Calculated properties

* Na2GeTeO6 in R3: DFT-HSE06 calculated VBM–CBM gap 4.94 eV
* C4H6N2O in C2/c: DFT-HSE06 calculated VBM–CBM gap 5.76 eV